* Br₄NbOTl (space group C2), holes: HSE06 + SOC 600 K Seebeck coefficient when doped to 1e+18 carriers per cubic centimeter 564 μV K⁻¹, 600 K Seebeck coefficient when doped to 1e+19 carriers per cubic centimeter 368 μV K⁻¹, 600 K Seebeck coefficient when doped to 1e+20 carriers per cubic centimeter 187 μV K⁻¹, 600 K Seebeck coefficient when doped to 1e+21 carriers per cubic centimeter 74 μV K⁻¹